Calculated properties

When alpha-Ni2P2O7 (space group P21/c, no. 14) (temperature: 600 K) is calculated with r²SCAN+U, the lattice thermal conductivity along the a axis within a single 100 nm grain is 2.7 W/mK, the κL along b in a single 100 nm grain is 2.3 W/mK and the lattice thermal conductivity along the c axis within a single 100 nm grain is 2.4 W/mK.
When LaCe2RhPd2Pb3 (space group Amm2) is calculated with r2SCAN, the ΔHf is -0.80 eV per atom.
We ran r²SCAN+U on monoclinic V2O3 and found that its elastic shear modulus is 98 GPa and its E is 255 GPa. In experiments on V2O3 (α-Al2O3 type (trigonal), R-3c), the shear modulus is 81.2 GPa (single crystal, 298 K, Hill average, ultrasonic pulse).
We ran HSE06 on CuSnF6 (space group C2/c) and found that its magnitude of the largest Cu magnetic moment within atomic spheres is 0.85 μB.
We ran r2SCAN on RuSi2 (space group Cmce) and found that its bulk modulus B0 is 201 GPa.
We ran PBEsol+DMFT at 600 K with a fixed double counting on Co3In2Sn2 (space group Immm, no. 71) and found that its DMFT magnetic-ion character of the band-edge states (lesser of the two edge values, 0 if there is no gap or a broad band defines it) is 0.00 %.
When Rb3V2Br9 (space group P63/mmc, no. 194) is calculated with r²SCAN+U+rVV10 shifted to the HSE06 gap, the ordinary index no at 589 nm (E ⊥ c) is 1.98 and the nc(589 nm) is 1.99.
When a (10-12)-oriented Y2ScN3 surface (space group P-3m1, no. 164) (Y2ScN3-terminated, with Y2ScN3 beneath, from the bulk band edges) is calculated with HSE06, the surface ionization potential (IP) is 3.78 eV.
When the (100) surface of Rb2Pt(CN)4 (space group Imma) is calculated with r²SCAN+rVV10, the surface energy per unit area is 0.29 J m-2.
When ZnNi2Ga (space group P4/mmm, no. 123) is calculated with PBEsol, the mean atomic volume is 11.7 Å^3/atom.
When Ba2SrMg2 (space group Cmmm, no. 65) is calculated with r2SCAN, the average Bader volume of Ba is 47.9 Å3, the average Bader volume of Sr is 25.8 Å3 and the average Bader volume of Mg is 52.0 Å3.
When Ca2Pd2Pt4P (space group I4/mmm, no. 139) is calculated with r2SCAN, the ħω_p is 3.10 eV, the rms electron group velocity at EF is 3.53 ×10⁵ m/s, the figure of merit ρ0λ is 21.1 ×10⁻¹⁶ Ω m², the ħω_p,min is 2.98 eV, the ωp,max is 3.16 eV and the product of resistivity and electron mean free path along the most favourable axis is 20.0 ×10⁻¹⁶ Ω m².
When stannite-type CuZn2InS4 is calculated with Boltzmann equation in r²SCAN, the relative coherence contribution to the lattice thermal conductivity at 300 K (BTE, r2SCAN) is 1.45 %, the r2SCAN Boltzmann-transport lattice thermal conductivity anisotropy (highest/lowest direction) at 300 K is 1.01, the lattice thermal conductivity along the least conductive direction at 300 K (r2SCAN) is 13.6 W/mK, the average phonon broadening relative to mode frequency at 300 K from the BTE with the r2SCAN functional is 1.55 % and the isotropic average of the lattice thermal conductivity tensor at 300 K (Boltzmann transport, r2SCAN meta-GGA) is 13.66 W/mK.
We ran PET-MAD-S 1.6 (machine-learned potential) on InY2Ag (space group P4/mmm, no. 123) and found that its polycrystalline shear modulus in the Voigt-Reuss-Hill approximation is 26.37 GPa, its modulus of elasticity (Hill average) is 68.96 GPa, its elastic modulus C11 is 84.42 GPa, its elastic modulus C12 is 49.97 GPa, its elastic modulus C13 is 46.81 GPa and its elastic modulus C33 is 81.77 GPa.
We ran r²SCAN+rVV10 on Cs2PuO2Br4 (space group C2/m, no. 12) and found that its absolute local spin moment on Pu including SOC is 1.50 μB and its net μ_spin (SOC) is 1.87 μB per formula unit.
When Pd6AlTe (space group P4/mmm, no. 123) is calculated with r2SCAN, the 5p orbital population per Te atom (occupied states) is 3.8 and the centroid of the occupied Te 5p PDOS (EF = 0) is -5.38 eV.
We ran r²SCAN+rVV10 on Rb3LiU2S6 (space group C2/m, no. 12) and found that its ΔHf is -1.70 eV per atom.
We ran r2SCAN on MgAu3In (space group P21/m, no. 11) and found that its unscreened Drude plasma energy is 6.07 eV, its lowest bare plasma energy over all polarisations is 4.73 eV, its plasmonic quality factor −ε1/ε2 at 633 nm is 1.1, its absorptance averaged over the solar spectrum in the opaque limit is 25 %, its T_lum (film thickness 10 nm) is 26 % and its width of the hyperbolic region is 0.00 eV.
When Rb2Ba2IrO6 (space group C2/m, no. 12) is calculated with r2SCAN, the net spin moment is 0.00 μB per atom.
When K3LuSi3O9 (space group Pmn21, no. 31) is calculated with r2SCAN, the 3p orbital population per Si atom (occupied states) is 0.9, the occupied Si 3p band center relative to the valence band maximum is -3.94 eV, the 2p orbital population per O atom (occupied states) is 5.2 and the occupied O 2p band center relative to the valence band maximum is -2.19 eV.
When Ca3AsN (100) covered by LiZnN (110) is calculated with r²SCAN+rVV10 with HSE06 band edges, the valence-band offset (film minus the substrate) is -0.322 eV and the conduction-band offset (film minus the substrate) is -0.0531 eV.
We ran r2SCAN on La2ZnIn (space group P4/mmm, no. 123) and found that its ħω_p is 3.28 eV, its rms electron group velocity at EF is 3.83 ×10⁵ m/s, its figure of merit ρ0λ is 21.7 ×10⁻¹⁶ Ω m², its ħω_p,min is 3.16 eV, its ωp,max is 3.50 eV and its product of resistivity and electron mean free path along the most favourable axis is 19.8 ×10⁻¹⁶ Ω m².
We ran r²SCAN+rVV10 on MgO (100) on Y2O3 (110) and found that its work of separation W_sep is 1.00 J m-2, its minimum distance across the interface d_min is 2.12 angstrom and its interface dipole is 0.285 eV.
When AgAu3 (space group Cmmm, no. 65) is calculated with r2SCAN, the ΔHf is -0.05 eV per atom.
We ran r²SCAN shifted to the HSE06 gap on PdSiS (space group Pca21) and found that its computed absorption onset relative to the band gap is 0.43 eV, its energy at which direct absorption first reaches 10 per micrometre is 1.48 eV, its absorption coefficient at 589 nm from direct transitions is 24 per μm and its limiting efficiency of a 0.5-micrometre-thick solar cell based on the direct absorption spectrum is 18.5 %.
When CaAu2InGa (space group P4/nmm) is calculated with r2SCAN, the resistivity × MFP, worst axis is 49.7 ×10⁻¹⁶ Ω m².
When Fe-site Ti (TiFe) in CuAl2-type FeSn2 (dopant: Ti, 12.5%) is calculated with optPBE-vdW (remark: not the ground state), the DOS within ~0.4 eV of EF is 0.692 states/eV per atom, the spin polarization near the Fermi level is -25.18 %, the total magnetization of the cell is 11.26 μB and the highest spin magnetic moment among all atomic sites is 2.040 μB.
When ZrSnSi2Se6 (space group P-31c, no. 163) is calculated with r²SCAN+rVV10, the density is 4.69 g/cm^3, the energy above the convex hull of competing phases is 32 meV per atom and the E_coh per atom is 4.29 eV per atom.
When PdNi2 (space group P-3m1, no. 164) (biaxial ε∥ = +1.5%, (0001) plane) is calculated with PBEsol, the lattice parameter a is 2.637 angstrom, the c-axis length is 6.091 angstrom, the density is 10.13 g/cm^3, the average nearest-neighbor distance is 2.475 angstrom, the min. Ni–1NN distance is 2.411 angstrom and the longest Ni–X distance (X = first-shell neighbor) is 2.637 angstrom.
We ran r2SCAN on Mg3CoPd2Sn3 (space group P-62m, no. 189) and found that its 3d orbital population per Co atom (occupied states) is 8.1, its centroid of the occupied Co 3d PDOS (EF = 0) is -1.83 eV, its 4d orbital population per Pd atom (occupied states) is 9.5, its centroid of the occupied Pd 4d PDOS (EF = 0) is -3.31 eV, its 5s orbital population per Sn atom (occupied states) is 1.6 and its centroid of the occupied Sn 5s PDOS (EF = 0) is -7.69 eV.
When Ca6AgGa (space group I4/mmm) is calculated with r2SCAN, the ε2^inter(3 eV) is 3.5 and the ε2^inter(5 eV) is 3.6.
We ran r²SCAN+rVV10 on Cs2OsBrCl5 (space group I4mm, no. 107) and found that its electric field gradient Vzz at Br is 37.0 ×10²¹ V/m².